DFT results

We ran r2SCAN+rVV10 on VRbN$_{2}$ [Cmce] and found that its density is 3.78 g/cm^3 and its cohesive energy of the solid is 4.80 eV/atom.
When Sn$_{3}$Cd$_{4}$Co$_{3}$ [Im-3m] is calculated with r²SCAN, the density is 8.39 g/cm^3, the cohesive energy of the solid is 2.60 eV/atom and the electronic density of states at the Fermi level N(E$_{F}$) is 0.429 per eV per atom.